Q: What does DFT-r2SCAN give for Ca2Ag7AuP4 (Pm)?
A: The shortest distance from P to its first shell of neighbours is 2.454 Å and the longest distance from P to its first shell of neighbours is 2.710 Å.